## hexagonal Zr3ZnAl3Ge2 (P-62m)
DFT (r2SCAN) results
mean Bader charge (Zr): 1.27 e
mean Bader charge (Zn): -2.06 e
mean Bader charge (Al): 0.96 e
mean Bader charge (Ge): -2.31 e

## monoclinic FrHS3 (P21)
r2SCAN+rVV10 results
mean Bader charge (Fr): 0.84 e
mean Bader charge (H): 0.13 e
mean Bader charge (S): -0.32 e

## trigonal TiTa3C2As2 (P3m1)
DFT (r2SCAN) results
mean Bader charge (Ti): 1.57 e
mean Bader charge (Ta): 1.62 e
mean Bader charge (C): -2.01 e
mean Bader charge (As): -1.21 e

## monoclinic Cs2SrCeSe4 (P2/m)
r2SCAN+rVV10 results
mean Bader charge (Cs): 0.77 e
mean Bader charge (Sr): 1.50 e
mean Bader charge (Ce): 1.88 e
mean Bader charge (Se): -1.23 e

## hexagonal BaFe3Ge2 (P63/mmc)
DFT (r2SCAN) results
mean Bader charge (Ba): 1.14 e
mean Bader charge (Fe): 0.12 e
mean Bader charge (Ge): -0.75 e

## ZrTe2Br5 (C2/m)
r2SCAN+rVV10 results
mean Bader charge (Zr): 2.25 e
mean Bader charge (Te): 0.34 e
mean Bader charge (Br): -0.59 e

## K3AuO (Pm-3m)
r2SCAN+rVV10 results
mean Bader charge (K): 0.77 e
mean Bader charge (Au): -0.84 e
mean Bader charge (O): -1.48 e

## BaAgAuZn (R3m)
DFT (r2SCAN) results
mean Bader charge (Ba): 1.28 e
mean Bader charge (Ag): -0.48 e
mean Bader charge (Au): -0.99 e
mean Bader charge (Zn): 0.20 e